Simulation summary

| Crystal | Symmetry | Method | Remark | Result |
|---|---|---|---|---|
| Bi<sub>3</sub>AsS<sub>6</sub> | Cmc2<sub>1</sub> | r2SCAN and r2SCAN+rVV10 | signs depend on the cell's orientation | ionic contribution to the electro-optic coefficient r<sub>33</sub> 17.7 pm/V; ionic contribution to the electro-optic coefficient r<sub>13</sub> -5.73 pm/V; ionic contribution to the electro-optic coefficient r<sub>42</sub> -3.95 pm/V; ionic contribution to the electro-optic coefficient r<sub>51</sub> -1.32 pm/V; ionic contribution to the electro-optic coefficient r<sub>23</sub> -0.66 pm/V |
| Li<sub>4</sub>Al<sub>3</sub>Ge<sub>3</sub>O<sub>12</sub>Cl | P-43n | r²SCAN | signs depend on the cell's orientation | ionic contribution to the electro-optic coefficient r<sub>41</sub> -0.16 pm/V |
| In<sub>2</sub>AlAs<sub>3</sub> | I-4m2 | r2SCAN and r2SCAN+rVV10 | signs depend on the cell's orientation | ionic contribution to the electro-optic coefficient r<sub>51</sub> 0.75 pm/V; ionic contribution to the electro-optic coefficient r<sub>13</sub> 1.10 pm/V |
| LiBF4 | P3121 | r²SCAN | signs depend on the cell's orientation | ionic contribution to the electro-optic coefficient r<sub>41</sub> 0.06 pm/V; ionic contribution to the electro-optic coefficient r<sub>11</sub> 0.05 pm/V |
| Cu<sub>2</sub>ZnSiTe<sub>2</sub>Se<sub>2</sub> | C2 | r²SCAN | signs depend on the cell's orientation | ionic contribution to the electro-optic coefficient r<sub>32</sub> 0.33 pm/V; ionic contribution to the electro-optic coefficient r<sub>43</sub> 0.03 pm/V; ionic contribution to the electro-optic coefficient r<sub>41</sub> 0.16 pm/V; ionic contribution to the electro-optic coefficient r<sub>52</sub> -0.08 pm/V; ionic contribution to the electro-optic coefficient r<sub>63</sub> -0.03 pm/V; ionic contribution to the electro-optic coefficient r<sub>22</sub> 0.59 pm/V |
| LiSr<sub>3</sub>Be<sub>3</sub>(BO<sub>3</sub>)<sub>3</sub>F<sub>4</sub> | R3m | r²SCAN | signs depend on the cell's orientation | ionic contribution to the electro-optic coefficient r<sub>33</sub> -0.57 pm/V; ionic contribution to the electro-optic coefficient r<sub>22</sub> -0.18 pm/V; ionic contribution to the electro-optic coefficient r<sub>13</sub> -0.12 pm/V; ionic contribution to the electro-optic coefficient r<sub>51</sub> -0.10 pm/V |
| SiPN<sub>3</sub> | P2<sub>1</sub> | r²SCAN | signs depend on the cell's orientation | ionic contribution to the electro-optic coefficient r<sub>22</sub> -0.47 pm/V; ionic contribution to the electro-optic coefficient r<sub>43</sub> 0.05 pm/V; ionic contribution to the electro-optic coefficient r<sub>32</sub> 0.08 pm/V; ionic contribution to the electro-optic coefficient r<sub>12</sub> 0.11 pm/V; ionic contribution to the electro-optic coefficient r<sub>61</sub> 0.00 pm/V; ionic contribution to the electro-optic coefficient r<sub>41</sub> -0.09 pm/V |
| MgCdSe<sub>2</sub> | Pmc2<sub>1</sub> | r2SCAN and r2SCAN+rVV10 | signs depend on the cell's orientation | ionic contribution to the electro-optic coefficient r<sub>33</sub> 0.23 pm/V; ionic contribution to the electro-optic coefficient r<sub>23</sub> -0.21 pm/V; ionic contribution to the electro-optic coefficient r<sub>51</sub> -0.27 pm/V; ionic contribution to the electro-optic coefficient r<sub>42</sub> -0.07 pm/V; ionic contribution to the electro-optic coefficient r<sub>13</sub> -0.11 pm/V |
| RhPS | P213 | r²SCAN | signs depend on the cell's orientation | ionic contribution to the electro-optic coefficient r<sub>41</sub> -0.16 pm/V |
| Ba<sub>2</sub>YGaS<sub>5</sub> | Cmc2<sub>1</sub> | r2SCAN and r2SCAN+rVV10 | signs depend on the cell's orientation | ionic contribution to the electro-optic coefficient r<sub>23</sub> -1.06 pm/V; ionic contribution to the electro-optic coefficient r<sub>42</sub> -0.71 pm/V; ionic contribution to the electro-optic coefficient r<sub>33</sub> -0.85 pm/V; ionic contribution to the electro-optic coefficient r<sub>13</sub> 0.04 pm/V; ionic contribution to the electro-optic coefficient r<sub>51</sub> -0.30 pm/V |
| MgCd<sub>4</sub>S<sub>5</sub> | I-4 | r2SCAN and r2SCAN+rVV10 | signs depend on the cell's orientation | ionic contribution to the electro-optic coefficient r<sub>41</sub> -0.74 pm/V; ionic contribution to the electro-optic coefficient r<sub>63</sub> -0.70 pm/V; ionic contribution to the electro-optic coefficient r<sub>51</sub> -0.55 pm/V; ionic contribution to the electro-optic coefficient r<sub>13</sub> -0.53 pm/V |
| Zr<sub>2</sub>Se<sub>3</sub>S | Pmn2<sub>1</sub> | r2SCAN and r2SCAN+rVV10 | signs depend on the cell's orientation | ionic contribution to the electro-optic coefficient r<sub>42</sub> 2.98 pm/V; ionic contribution to the electro-optic coefficient r<sub>33</sub> 0.14 pm/V; ionic contribution to the electro-optic coefficient r<sub>51</sub> 2.63 pm/V; ionic contribution to the electro-optic coefficient r<sub>23</sub> -0.41 pm/V; ionic contribution to the electro-optic coefficient r<sub>13</sub> -0.31 pm/V |